When the (111) facet of Pb3SnTe4 (P4/mmm) (PbTe-terminated, with SnTe beneath, from the bulk band edges) is calculated with r2SCAN+rVV10, the surface electron affinity χ is 3.69 eV.
We ran DFT (PBEsol) on CrPt6P (P4/mmm) and found that its E_form is -0.07 eV atom⁻¹.
We ran r2SCAN+rVV10 on SnP2Se3S3 (R3) and found that its effective mass of conduction electrons within the a–b plane is 0.27 m₀ and its electron effective mass along c is 0.92 m₀.
When holes in KAs4O6Cl (P6/mmm) is calculated with r2SCAN + SOC, the Seebeck coefficient (1e+18 cm⁻³ doping, 600 K) is 762 μV/K, the Seebeck coefficient (1e+19 cm⁻³ doping, 600 K) is 564 μV/K, the Seebeck coefficient (1e+20 cm⁻³ doping, 600 K) is 365 μV/K and the Seebeck coefficient (1e+21 cm⁻³ doping, 600 K) is 169 μV/K.
We ran r2SCAN meta-GGA on CrFeRh6 (P4/mmm) (remark: metallic, and in good metals electrons carry most of the heat) and found that its Pugh's ratio B/G is 1.78, its speed of sound (longitudinal) is 6.11 km/s, its transverse acoustic velocity is 3.46 km/s, its vm is 3.85 km/s, its Debye temperature is 481 K and its minimal lattice thermal conductivity (k_min) is 1.3 W/mK.
We ran r2SCAN + SOC on valence-band holes in BaBOF3 (P21/c) (remark: The holes are so heavy that they may hop rather than move in bands, which the calculation assumes) and found that its peak thermoelectric power factor per relaxation time at 300 K is 6.5 ×10¹⁰ W/(m K² s), its peak thermoelectric power factor per relaxation time at 600 K is 9.9 ×10¹⁰ W/(m K² s) and its peak thermoelectric power factor per relaxation time at 900 K is 11 ×10¹⁰ W/(m K² s).
When La3Rh2Ga3 (C2/m) is calculated with r2SCAN meta-GGA, the N(EF) is 0.47 per eV per atom.
We ran DFT (PBEsol) on VPdNi2Ge2 (P4mm) and found that its E_form is -0.35 eV atom⁻¹.
We ran r2SCAN meta-GGA on Sc2PdZn16 (R3m) and found that its ε2 at 3 eV excluding the intraband (Drude) term is 21 and its ε2 at 5 eV excluding the intraband (Drude) term is 5.9.
When CdMg4S3Te2 (Imm2) is calculated with DFT-LDA, the calculated energy gap is 1.33 eV.
We ran GW (G₀W₀@r2SCAN) on hexagonal antiperovskite Ba3SbN and found that its calculated energy gap is 1.50 eV.
We ran r2SCAN+rVV10 on Y6IrSb2 (P-62m) and found that its bulk modulus B is 72 GPa.
We ran r2SCAN meta-GGA on Ca5Pt2Sn5 (C2/m) and found that its L* (CIELAB colour) is 71, its CIELAB a* is -1, its CIELAB b* is -8 and its CIELAB chroma is 8.
When C14H18Ag2I4N2 (P-1) is calculated with r2SCAN+rVV10, the avg. Bader charge (Ag) is 0.32 e, the avg. Bader charge (C) is 0.18 e, the avg. Bader charge (N) is -1.35 e, the avg. Bader charge (H) is 0.09 e and the avg. Bader charge (I) is -0.53 e.
When a neutral vanadium vacancy (Vac_V) in Ta2V3W (R-3m) (24-atom cell, μi = μi(pure element)) is calculated with HSE06 hybrid DFT (remark: doubtful: it includes the strain energy of another functional's geometry), the E_f is 4.12 eV.
We ran r2SCAN meta-GGA on Li4Br2IClF4 (Amm2) and found that its atomic volume is 18.1 Å³ per atom.
When TaO2At (Cmcm) is calculated with HSE06 hybrid DFT, the calculated energy gap is 0.89 eV.
When Ag5Al (P2/m) is calculated with r2SCAN meta-GGA, the EFG Vzz (Al) is -0.51 ×10²¹ V/m², the asymmetry parameter of the electric field gradient at Al is 0.65, the magnitude of the Al quadrupole coupling constant is 1.80 MHz and the highest zero-field quadrupole resonance frequency of the Al nuclei is 0.506 MHz.
We ran r2SCAN meta-GGA on NaSiON (Pca21) and found that its electron effective mass for density of states calculations is 0.46 m₀, its NC (300 K) is 7.9e+18 per cm³, its energy offset of the second conduction band from the first is 2.31 eV, its hole effective mass mp* is 3.6 m₀, its hole DOS mass mdh is 3.3 m₀ and its valence band effective density of states Nv at 300 K is 1.5e+20 per cm³.
We ran r2SCAN meta-GGA on BaPt4Ge4 (I4/m) and found that its Ba 5d PDOS at EF (states/eV/Ba atom) is 0.49, its Pt 5d PDOS at EF (states/eV/Pt atom) is 0.17, its Ge 4s PDOS at EF (states/eV/Ge atom) is 0.099 and its Ge 4p PDOS at EF (states/eV/Ge atom) is 0.19.
When Ba2HfSe4 (I4/mmm) is calculated with r2SCAN+rVV10, the elastic tensor component C11 is 114 GPa, the elastic tensor component C12 is 23.4 GPa, the elastic tensor component C13 is 27.7 GPa, the elastic tensor component C33 is 104 GPa, the elastic tensor component C44 is 19.1 GPa and the elastic tensor component C66 is 23.3 GPa.
We ran r2SCAN+rVV10 with HSE06 band edges on a F dopant on a Te site (F_Te) in Cu6NbVTe8 (P-42m) (4n position, fractional coordinates 0.25, 0.25, 0.37) and found that its no. of unpaired electrons for defect charge +1 is 0.00 and its no. of unpaired electrons for defect charge 0 is 1.
We ran r2SCAN + SOC on negative charge carriers (e⁻) in MgS (P63mc) and found that its Seebeck coefficient (1e+18 cm⁻³ doping, 300 K) is -327 μV/K, its Seebeck coefficient (1e+19 cm⁻³ doping, 300 K) is -146 μV/K and its Seebeck coefficient (1e+20 cm⁻³ doping, 300 K) is -42 μV/K.
When Zr4MnNi (I422) is calculated with r2SCAN meta-GGA, the N(EF) is 1.20 per eV per atom.